{"formula": "ordered MgSe0.5S0.5", "sg": "R-3m, rhombohedral", "xc": "AFQMC on cohesion (against r2SCAN+rVV10)", "AFQMC correction to E_coh [eV per atom]": -0.11}